| Crystal | Symmetry | Case | Functional | Result |
|---|---|---|---|---|
| scacchite (MnCl₂) | R3̄m | at T = 300 K | r2SCAN+U+rVV10 | a-axis κph within one 100 nm crystallite 4.4 W m-1 K-1; lattice thermal conductivity along the b axis within a single 100 nm grain 4.4 W m-1 K-1; single-grain lattice thermal conductivity κl (c axis, 100 nm grain) 0.73 W m-1 K-1 |
| cubic Ho₂O₃ | Ia3̄ | - | r2SCAN meta-GGA | avg. Bader charge (Ho) 2.17 e; avg. Bader charge (O) -1.44 e |
| tetragonal ZrCuSn₂ | P4/nmm | - | r2SCAN meta-GGA | compression modulus 101 GPa |
| Na2MgGeTe4 | I-4 | - | r2SCAN+rVV10 | magnetization M 0.0 μB per atom |
| trigonal ordered Ba₀.₅Ca₀.₅MgSn | P3̄m1 | - | r2SCAN meta-GGA | interband contribution to ε2 at 3 eV 16; interband contribution to ε2 at 5 eV 5.0 |
| monoclinic C₁₇H₁₅CdNO₆ | C2/c | H monovacancy, Wyckoff position 8f (0.14, 0.41, 0.91), chemical potentials set by the host's decomposition products | r2SCAN+rVV10 with HSE06 band edges | defect formation energy at mid-gap 1.72 eV |
| orthorhombic SnGe₂ | Cmcm | - | GGA-PBEsol | density of states within about 0.4 eV of the Fermi energy 0.200 states/eV per atom |
| monoclinic Ti₂FeGe₂ | C2/m | - | r2SCAN meta-GGA | magnetization M 0.0 μB per atom |
| trigonal ordered Ba₀.₅Ca₀.₅AgIn | P3̄m1 | - | r2SCAN meta-GGA | partial DOS of Ba 5d states at EF per eV and Ba atom 0.84; partial DOS of Ca 3d states at EF per eV and Ca atom 0.67; partial DOS of Ag 4d states at EF per eV and Ag atom 0.076; partial DOS of In 5s states at EF per eV and In atom 0.030; partial DOS of In 5p states at EF per eV and In atom 1.49 |
| tetragonal Rb₂ZnGeSe₄ | I4̄2m | biaxial ε∥ = -1%, (100) plane | GGA-PBEsol | E_strain 1.084 meV atom⁻¹; mean in-plane normal stress in the tension-positive convention -0.644 GPa |
| monoclinic Fe₂IrPt₈ | C2/m | - | r2SCAN meta-GGA | number of 3d electrons per iron atom in filled states 6.4; centroid of the occupied Fe 3d PDOS (EF = 0) -3.90 eV; number of 5d electrons per iridium atom in filled states 8.0; centroid of the occupied Ir 5d PDOS (EF = 0) -2.94 eV; number of 5d electrons per platinum atom in filled states 9.0; centroid of the occupied Pt 5d PDOS (EF = 0) -3.62 eV |
| rhombohedral Ti₇Mo₆ | R3̄m | biaxial ε∥ = +1.5%, (0001) plane | EAM (force field) | E_strain 5.120 meV atom⁻¹; mean in-plane normal stress in the tension-positive convention 2.985 GPa |
| Mg4HgSe2Te3 | Imm2 | - | HSE06 hybrid DFT | V/N 31 Å3/atom |
| tetragonal BaPt₂As | I4̄2d | uniaxial strain ε = -1% along [110] | HSE06 hybrid DFT | calculated band-gap energy 0.0 eV |
| monoclinic LiLuW₂O₈ | P2/c | at T = 600 K | r2SCAN meta-GGA | κL,a 1.9 W m-1 K-1; phonon thermal conductivity along b 1.2 W m-1 K-1; κL,c 1.6 W m-1 K-1 |
| tetragonal YCo₂Si₂ | I4/mmm | - | r2SCAN meta-GGA | increase in Raman shift of the highest-energy Raman-allowed mode under a linear compression of 1% 27.1 cm⁻¹ |
| trigonal LiCaNiF₆ | P3̄1c | - | r2SCAN+U | VB1–VB2 splitting in the spin channel of the VBM 0.00 eV |
| monoclinic LiCeCuS₃ | P2₁/m | - | r2SCAN meta-GGA | avg. Bader charge (Li) 0.90 e; avg. Bader charge (Ce) 1.93 e; avg. Bader charge (Cu) 0.47 e; avg. Bader charge (S) -1.10 e |
| In₂CoNiSb₂ | - | slab cut parallel to the (112̄0) plane, film thickness ~9 Å, {110}-oriented with respect to the parent cubic axes, Au in place of the outermost Co | WC | work function 4.2 eV |
| Rb3AgMo2O8 | P-3m1 | - | r2SCAN meta-GGA | Vzz(Ag) -4.33 ×10²¹ V/m²; ηQ(Ag) 0.00; Vzz(Mo) -4.48 ×10²¹ V/m²; ηQ(Mo) 0.00; modulus of the molybdenum nuclear quadrupole coupling e²Qq/h 2.38 MHz; highest Mo NQR frequency 0.714 MHz |
| RbIn3Br4 | Cmmm | - | r2SCAN+rVV10 shifted to the HSE06 gap | a-axis refractive index at 589 nm 2.49; RI at 589 nm (along b) 2.42; real part of the refractive index for E ∥ c at 589 nm 2.49 |
| stannite CuZn₂InS₄ | - | at T = 300 K | r2SCAN meta-GGA | median free path of the heat carriers 240 nm; median group speed of heat-conducting phonon modes 2.6 km s⁻¹; median τ of heat-carrying phonons 89 ps |
| tetragonal La₃Au₂Zn | P4/mmm | - | r2SCAN meta-GGA | absorption cross section per particle volume (C_abs/V) for a small sphere immersed in water, 400 to 700 nm 28 μm²/μm³; absorption cross section per particle volume (C_abs/V) for a small sphere immersed in water, 700 to 1350 nm 5.9 μm²/μm³ |
| tetragonal YTi₄Ru₅ | P4/mmm | - | r2SCAN meta-GGA | partial DOS of Y 4d states at EF per eV and Y atom 0.30; partial DOS of Ti 3d states at EF per eV and Ti atom 0.21; partial DOS of Ru 4d states at EF per eV and Ru atom 0.16 |